r2SCAN+rVV10 run on plumboselite (Pb3O2(SeO3)) finished: isochoric heat capacity (50 K) = 68.4 J/(mol K), isochoric heat capacity (100 K) = 113.4 J/(mol K), isochoric heat capacity (200 K) = 162.9 J/(mol K), isochoric heat capacity (298 K) = 187.2 J/(mol K), isochoric heat capacity (600 K) = 212.4 J/(mol K), isochoric heat capacity (1000 K) = 219.6 J/(mol K)
DFT (r2SCAN) run on Ag6V2O5(AsO4)2 in C2/c finished: isochoric heat capacity (50 K) = 150 J/(mol K), isochoric heat capacity (100 K) = 258 J/(mol K), isochoric heat capacity (200 K) = 384 J/(mol K), isochoric heat capacity (298 K) = 453 J/(mol K), isochoric heat capacity (600 K) = 531 J/(mol K), isochoric heat capacity (1000 K) = 557 J/(mol K)